## AlC2KO6 [No. 148], at a temperature of 600 K
r2SCAN results
lattice thermal conductivity κL in the a direction: 3.6 W/mK
LTC along the b-axis: 3.6 W/mK
κL,c: 0.92 W/mK

## chalcopyrite beryllium silicon nitride, at a temperature of 600 K
r2SCAN results
lattice thermal conductivity κL in the a direction: 64 W/mK
LTC along the b-axis: 64 W/mK
κL,c: 78 W/mK